First-principles data

Within vdW-DF2, B₆PBi₃Sb₂ (P3m1) is found to have a unit cell volume of 238.5 Å³ and a number of formula units Z of 1.